Calculated properties

1. tricopper silicide (Cu3Si) in Pm-3m: PBEsol calculated band-gap energy 0.00 eV
2. SrYAu2Zn2 in P-3m1: r2SCAN calculated band-gap energy 0.00 eV
3. Pb3Si3N8 in P-6, biaxially strained by -1.6% in the (0001) plane: MS1 calculated band-gap energy 0.45 eV
4. ordered Pb2ZnSe1.5Te1.5 in C2/m: HSE06 calculated band-gap energy 0.89 eV
5. C6H20I4N2O2Pb in P21/c: HSE06 calculated band-gap energy 2.55 eV
6. ordered Mg0.5Cd0.25Zn0.25Te in Pmm2, +2.25% shear deformation between [010] and [100]: PBEsol calculated band-gap energy 1.43 eV
7. BiCr2IrO8 in Cmmm: HSE06 calculated band-gap energy 0.64 eV
8. MgIn2N2 in R-3m: evGW0 calculated band-gap energy 1.04 eV
9. rock-salt europium(II) sulfide in Fm-3m: LDA calculated band-gap energy 0.00 eV; vs observed: band gap = 1.65 eV (rocksalt, 298 K)
10. KTl3Br6 in P21/c: r2SCAN+rVV10 calculated band-gap energy 1.71 eV
11. AlB4Sb3As2 in R3m: MS-B86bl calculated band-gap energy 0.00 eV
12. ZnPaBr6 in C2/m: HSE06 calculated band-gap energy 2.71 eV